Li2In2SiSe6 (Cc), Si vacancy, in the growth that favours it most by r2SCAN+rVV10 with HSE06 band edges (remark: further charges may be stable) → formation energy at the VBM for charge state -4 10.15 eV
quartz-type GaPO4, O vacancy, 6c site (0.09, 0.68, 0.27), most favorable growth conditions for this defect by r2SCAN with HSE06 band edges (remark: further charges may be stable) → formation energy at the VBM for charge state +2 -4.10 eV, formation energy at the VBM for charge state 0 0.94 eV
KTaS5 (P21/c), interstitial H atom, at the allowed chemical potentials that minimize its formation energy by r2SCAN with HSE06 band edges → formation energy at the VBM for charge state +1 0.19 eV, formation energy at the VBM for charge state 0 1.42 eV, formation energy at the VBM for charge state -1 2.38 eV
CuGa2AsS2 (I-4m2), F-on-S substitution, at the allowed chemical potentials that minimize its formation energy by r2SCAN with HSE06 band edges (remark: further charges may be stable) → formation energy at the VBM for charge state +1 0.94 eV, formation energy at the VBM for charge state 0 1.88 eV, formation energy at the VBM for charge state -1 2.76 eV
Ca2Ta2O7 (C2/m), N-on-O substitution, 2c site (0, 0, 0.5), most favorable growth conditions for this defect by r2SCAN with HSE06 band edges (remark: further charges may be stable) → formation energy at the VBM for charge state +2 -0.96 eV, formation energy at the VBM for charge state +1 0.73 eV, formation energy at the VBM for charge state 0 2.34 eV, formation energy at the VBM for charge state -1 4.64 eV
ordered Mg0.75Cd0.25Te (P-43m), F-on-Te substitution, at the allowed chemical potentials that minimize its formation energy by r2SCAN+rVV10 with HSE06 band edges → formation energy at the VBM for charge state +1 0.45 eV, formation energy at the VBM for charge state 0 2.52 eV, formation energy at the VBM for charge state -1 4.07 eV
Rb4Mg3H10 (Cmce), interstitial Cu atom, atomic chemical potentials pinned by the products of host decomposition by r2SCAN with HSE06 band edges (remark: further charges may be stable) → formation energy at the VBM for charge state +3 -2.00 eV, formation energy at the VBM for charge state +2 -0.40 eV, formation energy at the VBM for charge state +1 -0.73 eV, formation energy at the VBM for charge state 0 2.73 eV, formation energy at the VBM for charge state -1 6.31 eV, formation energy at the VBM for charge state -2 11.22 eV
CaLaAgTe3 (P21/m), La on Ca's site, in the growth that favours it most by r2SCAN+rVV10 with HSE06 band edges → formation energy at the VBM for charge state +1 -0.51 eV, formation energy at the VBM for charge state 0 0.72 eV